Computed values

Within DFT-LDA, HfZrSe2Te2 (#10) is found to have a volume of 26 Å³/atom.